{"compound": "Y6IrI10(010)", "space_group": "P-1", "system": "top layer I, then I and Y", "method": "r²SCAN+rVV10", "surface energy [J/m²]": 0.18}
{"compound": "Ra2ErPaO6", "space_group": "C2/m", "method": "r²SCAN+rVV10", "heat of formation [eV per atom]": -3.67}